DFT results

1. Re2Se3Te (space group P3m1): r²SCAN+rVV10 (remark: another spin order may be lower) magnetic moment 0.52 μB per formula unit
2. KScH3 (space group Pm-3m): r2SCAN (remark: the magnetic order is undecided) magnetic moment 0.00 μB per formula unit
3. Tl2Sr3Pb2F12 (space group C2/m): r2SCAN magnetic moment 0.00 μB per formula unit
4. orthorhombic NaCdAs (space group No. 29): r2SCAN magnetic moment 0.00 μB per formula unit
5. orthorhombic VPt3 (space group No. 69): PBEsol+SOC (remark: another spin order may be lower) magnetic moment 0.56 μB per formula unit
6. K2MgHfSe4 (space group P2/c): r²SCAN+rVV10 magnetic moment 0.00 μB per formula unit
7. rhombohedral Fe2Co2Al (space group No. 166): PBEsol+SOC magnetic moment 7.39 μB per formula unit
8. rhombohedral CaRuNi3O8 (space group No. 166): SOGGA11 (remark: another spin order may be lower) magnetic moment 3.90 μB per formula unit
9. orthorhombic Sc2PtSn (space group No. 62): r2SCAN magnetic moment 0.00 μB per formula unit
10. orthorhombic Co2FeAl (space group No. 65): PBEsol (remark: another spin order may be lower) magnetic moment 4.91 μB per formula unit
11. Mn3ZnC (space group Pm-3m): LAK magnetic moment 9.17 μB per formula unit
12. Mg5Rh6Tl (space group Immm): r2SCAN magnetic moment 0.00 μB per formula unit